Sn4Pd6Ba (No. 187) was studied in DFT-r2SCAN, where its resistivity times mean free path along worst axis equals 30.4 ×10⁻¹⁶ Ω m².
Within r2SCAN+U, a random alloy of Ni0.625Cu0.375O (Fm-3m) is found to have a mixing energy of 9.5 meV/atom, an interaction parameter of 0.081 eV per shared site, a density of 6.83 g/cm³ and a volume above Vegard's law of 1.1 %.
Within DFT-HSE06, a complex of hafnium-site magnesium and zirconium-site yttrium (Mg(Hf)–Y(Zr)) in ordered Hf0.5Zr0.5O2 (No. 7) (atomically ordered alloy) (remark: shallow levels aren't counted) is found to have a lowest stable charge of -3 e.
Al6Te2Se3S (No. 156) was studied in r2SCAN+D3(BJ) (remark: without LO-TO splitting), where its highest zone-center phonon frequency equals 461 cm⁻¹.
MgRb3I5 (No. 140) was studied in r2SCAN+rVV10, where its energy above hull equals 5 meV/atom, its cohesive energy equals 2.84 eV/atom, its density equals 3.97 g/cm³ and its formation energy with spin-orbit coupling equals -1.535 eV/atom.
Pu7SeBr12 (No. 148) was studied in r2SCAN+U, where its net spin moment (with spin-orbit coupling) equals 41.04 μB per formula unit.
Ag3PtMg4 (No. 123) was studied in DFT-r2SCAN, where its mean Bader basin volume (Mg) equals 5.9 Å³, its mean Bader basin volume (Pt) equals 32.9 Å³ and its mean Bader basin volume (Ag) equals 27.3 Å³.
Within DFT-r2SCAN, RbSc5S8 (C2/m) is found to have an electron mass (along b) of 0.80 m_e, an electron mass (at 2° from a) of 1.4 m_e and an electron mass (at 2° from the normal to the ab plane) of 4.3 m_e.
Within r2SCAN with HSE06 band edges, a barium-site vacancy (V(Ba)) in Hf3Ba4O10 (No. 139) (4e site (0, 0, 0.3)) (remark: further charges may be stable) is found to have a zero phonon line (electron capture at charge -1) of 4.32 eV, a relaxation energy (electron capture at charge -1) of 1.25 eV, a mean phonon energy (electron capture at charge -1) of 47 meV, a lower bound on the Huang Rhys factor (electron capture at charge -1) of 26.4, a classical barrier to nonradiative capture (electron capture at charge -1) of 1.88 eV and an emission peak if radiative (electron capture at charge -1) of 3.07 eV.
CuNiRhTa (No. 119) was studied in DFT-PBEsol, where its lowest optical phonon at the zone centre (negative if imaginary) equals 148.8 cm⁻¹, its resistivity from phonons at 300 K (in the basal plane) equals 15.42 μΩ cm, its resistivity from phonons at 300 K (along c) equals 7.886 μΩ cm, its electron-phonon coupling constant λ equals 0.213 and its electrons' mean free path at 300 K equals 9.928 nm.
Within DFT-PBEsol, SrCu2O2 (I41/amd) (+2% uniaxial strain along [001], other dimensions held) is found to have a lowest optical phonon at the zone centre (negative if imaginary) of 53.69 cm⁻¹, a mean electronic relative permittivity of 6.170, a long-wavelength refractive index (mean over directions) of 2.484 and a birefringence (extraordinary less ordinary index) of -0.105.
Cu3Na5HAs4O16 (No. 2) was studied in r2SCAN+U, where its nearest neighbours (H–O) equals 1.20 Å, its nearest neighbours (As–O) equals 1.66 Å, its nearest neighbours (Cu–O) equals 1.94 Å and its nearest neighbours (Na–O) equals 2.31 Å.
Within DFT-r2SCAN, Ga8Ag2Pd (No. 12) is found to have a nearest neighbours (Ga–Ga) of 2.52 Å, a nearest neighbours (Pd–Ga) of 2.53 Å and a nearest neighbours (Ag–Ga) of 2.66 Å.
ZnNi9Zr2 (No. 123) was studied in DFT-r2SCAN, where its site moments (Zr) equals -0.03 μB.
Within DFT-r2SCAN, GaCrVC (No. 187) is found to have a nearest neighbours (Cr–C) of 1.99 Å, a nearest neighbours (V–C) of 2.01 Å, a nearest neighbours (Cr–Ga) of 2.66 Å and a nearest neighbours (V–Ga) of 2.69 Å.
Within DFT-r2SCAN, the (110) surface plane of CoZr2 (No. 140) (2 Zr termination above Zr and, on the other side, Zr termination above 2 Co) is found to have a mean surface energy of 1.94 J/m² and a mean tensile surface stress averaged over directions of 1.5 N/m.